formula, theory, remark, result
amorphous HfAlOx (Hf:Al = 62:38), r2SCAN+rVV10, a learned potential made the glass, "cv (harmonic, 500 K) 0.408 J/(g K); cv (harmonic, 600 K) 0.425 J/(g K)"
amorphous Ge–Se (47 at.% Ge and 53 at.% Se), r2SCAN+rVV10, a learned potential made the glass, "cv (harmonic, 100 K) 0.229 J/(g K); cv (harmonic, 150 K) 0.274 J/(g K); cv (harmonic, 200 K) 0.295 J/(g K); cv (harmonic, 250 K) 0.306 J/(g K); cv (harmonic, 300 K) 0.312 J/(g K); cv (harmonic, 400 K) 0.319 J/(g K)"
"amorphous Ge–Sb–S (8 at.% Ge, 24 at.% Sb and 68 at.% S)", r2SCAN+rVV10, a learned potential made the glass, "cv (harmonic, 500 K) 0.423 J/(g K); cv (harmonic, 600 K) 0.428 J/(g K)"
amorphous BiBaOx (Bi:Ba = 64:36), r2SCAN+rVV10, a learned potential made the glass, "cv (harmonic, 500 K) 0.267 J/(g K); cv (harmonic, 600 K) 0.272 J/(g K)"
amorphous Hf57La23Sr11Si9 oxide, r2SCAN+rVV10, a learned potential made the glass, "cv (harmonic, 500 K) 0.357 J/(g K); cv (harmonic, 600 K) 0.368 J/(g K)"
amorphous TaLaOx (Ta:La = 67:33), r2SCAN+rVV10, a learned potential made the glass, "cv (harmonic, 500 K) 0.349 J/(g K); cv (harmonic, 600 K) 0.361 J/(g K)"
amorphous Co75B15Fe10, DFT (r2SCAN), a learned potential made the glass, "cv (harmonic, 500 K) 0.461 J/(g K); cv (harmonic, 600 K) 0.468 J/(g K)"
"Co–Fe–B glass (45 at.% Co, 20 at.% Fe and 35 at.% B)", DFT (r2SCAN), a learned potential made the glass, "cv (harmonic, 500 K) 0.554 J/(g K); cv (harmonic, 600 K) 0.567 J/(g K)"